First-principles data

In3GaAl2Sb6 (No. 156); r2SCAN; lowest optical phonon at the zone centre (negative if imaginary) 24.82 cm⁻¹; mean lattice thermal conductivity at 300 K 11.41 W/(m K); lattice thermal conductivity across the c axis at 300 K 13.64 W/(m K); mean lattice thermal conductivity at 300 K with a single isotope of each element 11.54 W/(m K)
NaFe(SeO4)2 (C2/m); r²SCAN+U; shear modulus 29.2 GPa; Young's modulus 70.5 GPa; Poisson ratio 0.21; density 3.78 g/cm³; hydrostatic bulk modulus 31.1 GPa; universal anisotropy index 1.8
Zr2Pd4Au3 (No. 12); r2SCAN; elastic constant (C44) 81.3 GPa; elastic constant (C55) 50.1 GPa; elastic constant (C66) 80.0 GPa; elastic constant (C15) 17.9 GPa; elastic constant (C25) -0.5 GPa; elastic constant (C35) -17.0 GPa
Pb2MoO5 (No. 107); HSE06; calculated smallest direct gap 3.584 eV; hole mass (harmonic mean over directions) 0.949 m_e
LaTeI (No. 59); r²SCAN+rVV10 shifted to the HSE06 gap; refractive index at 589 nm (along a) 2.63; refractive index at 589 nm (along b) 2.85; refractive index at 589 nm (along c) 2.50
GdCoH6 (R-3m); r2SCAN; energy above hull 0.0 meV/atom; cohesive energy 3.25 eV/atom; density 6.13 g/cm³
amorphous HfO2; r²SCAN+rVV10 (remark: a learned potential made the glass); Cahill-Pohl minimum thermal conductivity at 300 K 0.91 W/(m K); Cahill-Pohl minimum thermal conductivity at high temperature 1.0 W/(m K); longitudinal speed of sound 4.78 km/s; transverse speed of sound 2.41 km/s
Cd2Al2Se3Te2 (No. 164), in the unit cell of Mg2Al2Se3Te2; PET-OMAD-S+D3(BJ) (machine-learned potential) (remark: without LO-TO splitting); top optical phonon 476 cm⁻¹